DFT results

| compound | symmetry | functional | remark | result |
|---|---|---|---|---|
| EuNi₅H₄ | No. 65 | DFT-r2SCAN | the magnetic order is undecided | total spin moment 6.02 μB/formula unit |
| Cr3Ir13 | Amm2 | DFT-r2SCAN | doubtful; another spin order may be lower | net moment 5.51 μB per formula unit |